Calculated properties

Crystal; Symmetry; Method; Result
TiMoTe2S2; R-3m; r2SCAN+rVV10; "cell volume V (hexagonal axes) 1615 Å³; number of atoms in the cell 72; volume per atom 22.43 Å³"
γ-Si3N4; Fd-3m; PBE+D3(BJ); cell volume V (56 atoms) 467.5 Å³
LaCrO₄Cl; P2₁/c; r2SCAN+U; "cell volume V (Z = 4) 472.4 Å³; volume per atom 16.87 Å³"
MoGa₃₂Sn₇Sb₁₆Te₈; P-42m; r2SCAN+rVV10; "cell volume V 1849 Å³; number of atoms in the cell 64"
AgGaSe₂; P-4m2; GGA-PBEsol; cell volume V (4 atoms) 97.28 Å³
Zr₆FeIn₂; P-62m; GGA-PBEsol; "cell volume V 186.8 Å³; number of formula units Z 1; volume per atom 20.76 Å³"
CaSn₂N₂; R-3m; r2SCAN meta-GGA; "cell volume V (hexagonal axes) 284.2 Å³; number of formula units Z 3"
ScGaAl₂N₄; Pm; PET-MAD-S 1.6 (machine-learned potential); cell volume V (8 atoms) 92.92 Å³
Ca₃YLu₂Rh₆; Cmmm; GGA-PBEsol; "cell volume V (Z = 2) 452.3 Å³; volume per atom 18.85 Å³"
WAg; Cmmm; vdW-DF2; "cell volume V 73.01 Å³; number of atoms in the cell 4; volume per atom 18.25 Å³"
Pb6Zn2Se3Te5; Amm2; AM05; "cell volume V 970.1 Å³; number of atoms in the cell 32"
NiSc₂SnO₆; P-6m2; GGA-PBEsol; "cell volume V 116.9 Å³; number of atoms in the cell 10; volume per atom 11.69 Å³"
Sn; C2/m; PET-OMat-S (machine-learned potential); "cell volume V 477.2 Å³; number of atoms in the cell 12"
RhCu₆Au; P4/mmm; r2SCAN meta-GGA; "cell volume V 100.6 Å³; number of atoms in the cell 8"
CsCl-type MgRh; Pm-3m; r2SCAN meta-GGA; "cell volume V 29.45 Å³; number of atoms in the cell 2"
Ca₂ZnSbAs; P2₁/m; r2SCAN+rVV10; "cell volume V 272.2 Å³; number of formula units Z 2"
K2NiF4-type Ca₂GeO₄; -; r2SCAN+rVV10; cell volume V (Z = 2) 161.6 Å³
Sr₂Mg₂Zn₃CuSi₄; Cm; HSE06 hybrid DFT; "cell volume V 476.9 Å³; number of atoms in the cell 24"
Ca3Ag2Al; P4/mmm; GGA-PBEsol; "cell volume V (6 atoms) 146.2 Å³; volume per atom 24.37 Å³"
Co₂Ni₂Cu₃; Cm; r2SCAN meta-GGA; cell volume V (14 atoms) 153.4 Å³
Ca₆Sn₂O; P-3m1; SOGGA; "cell volume V 230.3 Å³; number of atoms in the cell 9; volume per atom 25.59 Å³"
Ga3NAsSb; Cm; GGA-PBEsol; cell volume V (12 atoms) 237.4 Å³
NbCu; P2/m; GGA-PBEsol; "cell volume V (Z = 3) 86.94 Å³; volume per atom 14.49 Å³"
Nb₂ZnC; P6₃/mmc; WC; "cell volume V (8 atoms) 114.0 Å³; volume per atom 14.25 Å³"
AlIrF₆; R-3; PET-OMAD-S (machine-learned potential); "cell volume V (hexagonal axes) 278.9 Å³; number of atoms in the cell 24"
Ga₃AlBSb₅; Imm2; DFT-LDA; cell volume V (20 atoms) 511.8 Å³
Pd7RhSe8; P-4; r2SCAN meta-GGA; cell volume V (16 atoms) 320.5 Å³
AuAgI₂; R3m; GGA-PBEsol; cell volume V (hexagonal axes, 12 atoms) 394.7 Å³
Ca₃GeSe₃S; R3m; r2SCAN+rVV10; cell volume V (hexagonal axes, 24 atoms) 582.0 Å³
face-centered cubic Au; -; GGA-PBEsol; "cell volume V 67.85 Å³; number of atoms in the cell 4"
CoInPd₄; Pm; MACE-MPA-0 (machine-learned potential); "cell volume V 94.04 Å³; number of formula units Z 1; volume per atom 15.67 Å³"
Cu₂Ni₂O₅; C2/m; r2SCAN+U; "cell volume V (36 atoms) 349.9 Å³; volume per atom 9.720 Å³"